Calculated properties

crystal  space group  functional  remark  result
OsGaGe  #129  r²SCAN  -  formation enthalpy -0.05 eV/atom
Cs2AgGeBr4Cl2  #139  linear response in r2SCAN  -  EPC constant λ 1.56
Cu2O doped to 10^18.3 cm⁻³ with nitrogen, grown at 1100 °C in 10^−2 bar of hydrogen with the anion chemical potential a fraction 1 of the way from the anion-poor to the anion-rich limit, and subsequently annealed at 775 °C  -  VASP (PBEsol)  hydrogen from H2 or its compound with the anion, whichever gives it the lower chemical potential; in holes, at the solubility limit  doping limit in cm⁻³ (log10) 20.81
Si: silicon with 1 Pd and 2 H added, and 1 Si removed, in charge state −1, structure 5f0ecc  -  Ours   (PBEsol)  -  energy referenced to the starting point 0.01 eV